{"compound": "MgPtSc2O6", "space_group": "R-3", "method": "r²SCAN", "vibrational contribution to the entropy at 50 K [J/(mol K)]": 6, "vibrational contribution to the entropy at 100 K [J/(mol K)]": 30, "vibrational contribution to the entropy at 200 K [J/(mol K)]": 99, "vibrational contribution to the entropy at 298 K [J/(mol K)]": 164, "vibrational contribution to the entropy at 600 K [J/(mol K)]": 311, "vibrational contribution to the entropy at 1000 K [J/(mol K)]": 432}
{"compound": "Co3Ga4", "space_group": "R-3m", "method": "r²SCAN", "molar heat capacity at constant volume at 50 K [J/(mol K)]": 37.1, "molar heat capacity at constant volume at 100 K [J/(mol K)]": 101.5, "molar heat capacity at constant volume at 200 K [J/(mol K)]": 149.8, "molar heat capacity at constant volume at 298 K [J/(mol K)]": 162.4, "molar heat capacity at constant volume at 600 K [J/(mol K)]": 171.5, "molar heat capacity at constant volume at 1000 K [J/(mol K)]": 173.6}
{"compound": "half-Heusler ZrIrAs", "space_group": "F-43m", "method": "r2SCAN, harmonic", "ω_upper/ω_lower of the lowest phonon gap (r2SCAN, 1 if none)": 1.09, "r2SCAN-calculated energy of zero-point motion [meV per atom]": 31.3, "harmonic vibrational entropy at 298 K from r2SCAN [J/(mol K)]": 97.8}
{"compound": "InPdTi", "space_group": "P63/mmc", "method": "r²SCAN", "formation energy relative to the convex hull [meV per atom]": 10, "cohesive energy Ec [eV per atom]": 4.23, "Fermi-level density of states [per eV per atom]": 0.61, "γ_bare [mJ/(mol K²)]": 4.29, "calculated density [g/cm^3]": 8.57}
{"compound": "Ga2V2Y", "space_group": "I4/mmm", "system": "under an applied pressure of 5 GPa", "method": "PBEsol+DMFT", "electronic heat capacity coefficient [mJ/(mol K²)]": 16.075}
{"compound": "Ir3Co5", "space_group": "Cmmm", "method": "r²SCAN", "formation energy relative to the convex hull [meV per atom]": 61, "cohesive energy Ec [eV per atom]": 5.56, "Fermi-level density of states [per eV per atom]": 0.82, "γ_bare [mJ/(mol K²)]": 15.52, "calculated density [g/cm^3]": 14.46, "heat of formation with spin-orbit effects included [eV per atom]": 0.058}
{"compound": "VOF3", "space_group": "P21/c", "method": "r2SCAN+rVV10", "vibrational contribution to the entropy at 50 K [J/(mol K)]": 11.5, "vibrational contribution to the entropy at 100 K [J/(mol K)]": 34.5, "vibrational contribution to the entropy at 200 K [J/(mol K)]": 78.0, "vibrational contribution to the entropy at 298 K [J/(mol K)]": 112.5, "vibrational contribution to the entropy at 600 K [J/(mol K)]": 186.0, "vibrational contribution to the entropy at 1000 K [J/(mol K)]": 246.0}
{"compound": "Ga2Pd3La2", "space_group": "Cmcm", "method": "r²SCAN", "formation energy relative to the convex hull [meV per atom]": 26, "cohesive energy Ec [eV per atom]": 4.56, "Fermi-level density of states [per eV per atom]": 0.56, "γ_bare [mJ/(mol K²)]": 9.24, "calculated density [g/cm^3]": 8.24}
{"compound": "InTi3S6", "space_group": "P-3m1", "method": "r2SCAN+rVV10", "formation energy relative to the convex hull [meV per atom]": 62, "cohesive energy Ec [eV per atom]": 4.97, "Fermi-level density of states [per eV per atom]": 0.31, "γ_bare [mJ/(mol K²)]": 7.3, "calculated density [g/cm^3]": 3.80}
{"compound": "Ti2CuZn", "space_group": "Fm-3m", "method": "r²SCAN", "formation energy relative to the convex hull [meV per atom]": 61, "cohesive energy Ec [eV per atom]": 3.83, "Fermi-level density of states [per eV per atom]": 0.79, "γ_bare [mJ/(mol K²)]": 7.48, "calculated density [g/cm^3]": 6.24}
{"compound": "ZnRu6P4", "space_group": "P-6m2", "method": "r²SCAN", "formation energy relative to the convex hull [meV per atom]": 46, "cohesive energy Ec [eV per atom]": 5.28, "Fermi-level density of states [per eV per atom]": 0.43, "γ_bare [mJ/(mol K²)]": 11.1, "calculated density [g/cm^3]": 8.94}
{"compound": "TeSe2", "space_group": "R-3m", "method": "r2SCAN+rVV10", "molar heat capacity at constant volume at 50 K [J/(mol K)]": 37.8, "molar heat capacity at constant volume at 100 K [J/(mol K)]": 60.3, "molar heat capacity at constant volume at 200 K [J/(mol K)]": 70.5, "molar heat capacity at constant volume at 298 K [J/(mol K)]": 72.9, "molar heat capacity at constant volume at 600 K [J/(mol K)]": 74.4, "molar heat capacity at constant volume at 1000 K [J/(mol K)]": 74.7}
{"compound": "Ba2CuAs2O8", "space_group": "C2/m", "method": "r²SCAN", "vibrational contribution to the entropy at 50 K [J/(mol K)]": 34, "vibrational contribution to the entropy at 100 K [J/(mol K)]": 100, "vibrational contribution to the entropy at 200 K [J/(mol K)]": 218, "vibrational contribution to the entropy at 298 K [J/(mol K)]": 309, "vibrational contribution to the entropy at 600 K [J/(mol K)]": 502, "vibrational contribution to the entropy at 1000 K [J/(mol K)]": 659}
{"compound": "FeCoSi", "space_group": "Pnma", "system": "+1.2% biaxial strain in the (010) plane", "method": "PBEsol+DMFT", "electronic heat capacity coefficient [mJ/(mol K²)]": 20.604}
{"compound": "amorphous silicon aluminum oxynitride (Si0.82Al0.18O0.472N0.959)", "method": "r2SCAN+rVV10", "remark": "a learned potential made the glass", "vibrational entropy at 300 K [k_B per atom]": 1.31, "vibrational zero-point energy [meV per atom]": 107}
{"compound": "ZrSc2P2", "space_group": "P4/mbm", "method": "r²SCAN", "formation energy relative to the convex hull [meV per atom]": 81, "cohesive energy Ec [eV per atom]": 5.44, "Fermi-level density of states [per eV per atom]": 0.60, "γ_bare [mJ/(mol K²)]": 7.05, "calculated density [g/cm^3]": 4.44}
{"compound": "MoCrSiO6", "space_group": "P42nm", "method": "r2SCAN+U", "molar heat capacity at constant volume at 50 K [J/(mol K)]": 7.2, "molar heat capacity at constant volume at 100 K [J/(mol K)]": 36.0, "molar heat capacity at constant volume at 200 K [J/(mol K)]": 103.5, "molar heat capacity at constant volume at 298 K [J/(mol K)]": 148.5, "molar heat capacity at constant volume at 600 K [J/(mol K)]": 199.8, "molar heat capacity at constant volume at 1000 K [J/(mol K)]": 215.1}
{"compound": "ZrTi2Al", "space_group": "Amm2", "method": "r²SCAN", "formation energy relative to the convex hull [meV per atom]": 49, "cohesive energy Ec [eV per atom]": 4.91, "Fermi-level density of states [per eV per atom]": 0.55, "γ_bare [mJ/(mol K²)]": 5.16, "calculated density [g/cm^3]": 4.88}
{"compound": "Pa2Se2S", "space_group": "R-3m", "method": "r2SCAN+rVV10", "formation energy relative to the convex hull [meV per atom]": 37, "cohesive energy Ec [eV per atom]": 6.10, "Fermi-level density of states [per eV per atom]": 0.78, "γ_bare [mJ/(mol K²)]": 9.15, "calculated density [g/cm^3]": 8.45, "heat of formation with spin-orbit effects included [eV per atom]": -1.690}
{"compound": "ThK2Cl6", "space_group": "P-62m", "method": "r2SCAN+rVV10, harmonic, at constant volume", "harmonic vibrational heat capacity at 298 K calculated with r2SCAN [J/(mol K)]": 214.2}
{"compound": "IrZn2", "space_group": "Cmcm", "method": "r²SCAN", "formation energy relative to the convex hull [meV per atom]": 6, "cohesive energy Ec [eV per atom]": 3.65, "Fermi-level density of states [per eV per atom]": 0.20, "γ_bare [mJ/(mol K²)]": 1.44, "calculated density [g/cm^3]": 13.11, "heat of formation with spin-orbit effects included [eV per atom]": -0.272}
{"compound": "Ho3Ir4Ge13", "space_group": "Pm-3n", "method": "r²SCAN", "remark": "4f levels left out", "formation energy relative to the convex hull [meV per atom]": 59, "Fermi-level density of states [per eV per atom]": 0.34, "γ_bare [mJ/(mol K²)]": 15.8, "calculated density [g/cm^3]": 10.19, "heat of formation with spin-orbit effects included [eV per atom]": -0.502}
{"compound": "Ti2CoO5", "space_group": "Cmcm", "method": "harmonic phonons (r2SCAN+U, with PBEsol+U's Born charges)", "lattice vibrational entropy at 298 K from r²SCAN+U harmonic phonons [J/(mol K)]": 140.0, "harmonic lattice specific heat at T = 298 K at the r²SCAN+U level [J/(mol K)]": 149.6, "minimum phonon frequency over cell-doubling q-points calculated with r2SCAN+U (negative values indicate imaginary modes) [1/cm]": 64, "upper limit over lower limit of the lowest-frequency gap in the r2SCAN+U phonon spectrum (set to 1 without a gap)": 1, "highest Γ-point phonon frequency without LO-TO splitting (r2SCAN+U) [1/cm]": 776, "r2SCAN+U most negative phonon frequency (0 if no imaginary modes) [1/cm]": 0}
{"compound": "Sc4Ge2O", "space_group": "I4/mmm", "method": "r²SCAN", "formation energy relative to the convex hull [meV per atom]": 99, "cohesive energy Ec [eV per atom]": 5.34, "Fermi-level density of states [per eV per atom]": 0.40, "γ_bare [mJ/(mol K²)]": 6.65, "calculated density [g/cm^3]": 4.46}